Calculated properties

Task: estimate the DFT-PBEsol result for neutral V(As) (8-fold site) in tetragonal RbBe4As3 (No. 123) (64-atom cell, from the pure elements) (remark: doubtful).
Answer: defect formation enthalpy ΔH_f 2.70 eV

Task: estimate the DFT-PBEsol result for neutral Cu(Ge) (site 1 of 3) in tetragonal Ca2Cu3AlGe4 (No. 115) (30-atom cell, from the pure elements).
Answer: defect formation enthalpy ΔH_f 0.50 eV

Task: estimate the DFT-r2SCAN result for neutral Vac(V) in cubic hafnium vanadate (No. 205) (V-rich).
Answer: defect formation enthalpy ΔH_f 12.24 eV

Q: What does r2SCAN+rVV10 give for a neutral Cd vacancy in MgCdTe2 (Pmc21) (Cd-rich)?
A: The defect formation enthalpy ΔH_f is 3.26 eV.

Task: estimate the DFT-r2SCAN result for neutral V(Ba) in cubic LiBaF3 (barium lithium fluoride) (No. 221) (Ba-rich).
Answer: defect formation enthalpy ΔH_f 14.05 eV

Task: estimate the DFT-r2SCAN result for neutral V(O) in orthorhombic Ca2ZrO4 (No. 55) (site 4g at 0.23 0.04 0, O-rich).
Answer: defect formation enthalpy ΔH_f 7.01 eV

Task: estimate the PET-OMat-S (machine-learned potential) result for neutral V(Li) in orthorhombic Li2ZnGeO4 (lithium zinc orthogermanate) (No. 31) (32-atom cell, from the pure elements).
Answer: defect formation enthalpy ΔH_f 4.97 eV

Q: What does DFT-HSE06 give for neutral V(Ca) in orthorhombic CaMo2O4 (No. 63) (42-atom cell, from the pure elements) (remark: doubtful: it includes the strain energy of another functional's geometry)?
A: The defect formation enthalpy ΔH_f is 3.11 eV.

Q: What does r2SCAN+D4 give for neutral V(O) (site 2 of 2) in rhombohedral La3LuO6 (No. 148) (40-atom cell, from the pure elements)?
A: The defect formation enthalpy ΔH_f is 7.03 eV.

Task: estimate the DFT-r2SCAN result for neutral V(Nb) (14-fold site) in tetragonal Nb3Ni2 (No. 139) (25-atom cell, Nb-rich).
Answer: defect formation enthalpy ΔH_f 2.66 eV

Q: What does OFR2 give for neutral V(In) in trigonal CoPdAu2In (No. 156) (30-atom cell, from the pure elements) (remark: doubtful: it includes the strain energy of another functional's geometry)?
A: The defect formation enthalpy ΔH_f is 2.24 eV.

Q: What does DFT-PBEsol give for neutral Sc(i) in rhombohedral YLuSc2O6 (No. 146) (40-atom cell, from the pure elements)?
A: The defect formation enthalpy ΔH_f is 3.02 eV.